Calculated properties

crystal, space group, theory, remark, result
MnBaF6, "R-3m, No. 166", hybrid DFT (HSE06), -, total magnetic moment 3.00 μB/formula unit
ZrRhGa, P-62m, DFT (r2SCAN), -, M_tot 0.00 μB per formula unit
nickel(II) stannate, "R-3, No. 148", hybrid DFT (HSE06), other calculations of this phase find no net moment, magnetic moment 2.0 μB/formula unit
PtZr2Sb3, "P-4m2, No. 115", r²SCAN+rVV10, -, total spin moment 0.00 μB per formula unit
Zn2Bi6Te4Se2S5, "P-3m1, No. 164", r²SCAN+rVV10, -, net moment 0.00 μB/formula unit
Cu2MgS2, P-3m1, DFT (r2SCAN), -, net moment per formula unit 0.00 μB
Ti2NiO5, "Cmcm, No. 63", DFT (r2SCAN), other calculations of this phase find no net moment, total spin moment per formula unit 2.0 μB
CaMgMn2Ge2, P4mm, DFT (r2SCAN), -, total magnetic moment 0.00 μB per formula unit
SnSrLi2S4, "I-42m, No. 121", DFT (r2SCAN), -, net magnetic moment 0.00 μB/formula unit
Ruddlesden-Popper Sr2SnO4, I4/mmm, r²SCAN+rVV10, -, total spin moment 0.00 μB/formula unit
orthorhombic magnesium germanium nitride, -, hybrid DFT (HSE06), -, magnetic moment per formula unit 0.00 μB
Zr3Sc2N4, "C2/m, No. 12", DFT (r2SCAN), -, total magnetic moment 0.00 μB/formula unit
gadolinium copper oxide, "I4/mmm, No. 139", r²SCAN+U, -, net moment 0.00 μB/formula unit
RhTaGe, "Pnma, No. 62", DFT (r2SCAN), -, net moment 0.00 μB/formula unit
iron(II) pyrophosphate, "P21/c, No. 14", TASK, other calculations of this phase find no net moment, magnetic moment 8.00 μB per formula unit
Mg2RuC6N6, "P-31m, No. 162", r²SCAN+rVV10, -, magnetic moment per formula unit 0.00 μB
Mo12In3RbSe5S7, "Pm, No. 6", r²SCAN+rVV10, -, magnetic moment 0.00 μB/formula unit
cerium orthotantalate, "I41/a, No. 88", r²SCAN+U, -, total magnetic moment 1.00 μB per formula unit
Co2B, I4/mcm, revPBE, -, total magnetic moment per formula unit 2.09 μB
La3SiTe2, C2/c, r²SCAN+rVV10, -, total magnetic moment 0.00 μB/formula unit
TaRuO4, "I41md, No. 109", DFT (r2SCAN), -, M_tot 1.00 μB per formula unit
Au2Nb3, "I4/mmm, No. 139", r²SCAN+rVV10, -, total magnetic moment 0.00 μB/formula unit
IrRhMg2, "Imm2, No. 44", DFT (PBE), -, magnetic moment 0.00 μB per formula unit
MgBeSe2, Pna21, DFT (r2SCAN), -, magnetic moment 0.00 μB per formula unit